Crystal & Space group & Functional & Result \\
\hline
Ga$_{7}$Zn & #225 & PET-OMat-S (machine-learned potential) & conventional cell volume (Z = 4) 590.4 Å³ \\
NaMn5S8 & P1 & r2SCAN & conventional cell volume (Z = 1) 269.6 Å³ \\
LaOSnSr$_{2}$ & #123 & r2SCAN & conventional cell volume (5 atoms) 133.1 Å³ \\
O$_{12}$Sc$_{6}$W & #148 & HSE06 & conventional cell volume (hexagonal axes) 643.5 Å³; number of atoms in the cell 57 \\
beta-HgS & - & PBEsol & conventional cell volume (Z = 4) 204.8 Å³ \\
Cl$_{6}$CoNb & #149 & r2SCAN+U & conventional cell volume 210.6 Å³; number of atoms in the cell 8 \\
α-Sn & Fd-3m & PBEsol & conventional cell volume 283.8 Å³; number of atoms in the cell 8 \\
Cu$_{2}$Y & #74 & vdW-DF3-opt2 & conventional cell volume (Z = 4) 210.7 Å³ \\
CdHgSeTe & #24 & r2SCAN+rVV10 & conventional cell volume 505.3 Å³; number of formula units Z 4 \\
CuSb$_{2}$Tb & #129 & MACE-MPA-0 (machine-learned potential) & conventional cell volume 185.0 Å³; number of formula units Z 2; volume per atom 23.13 Å³ \\
Ta2CoSi2 & P4/mbm & r2SCAN & conventional cell volume 140.3 Å³; number of atoms in the cell 10 \\
Ba$_{2}$HfS$_{4}$ & #139 & r2SCAN+rVV10 & conventional cell volume (Z = 2) 381.5 Å³ \\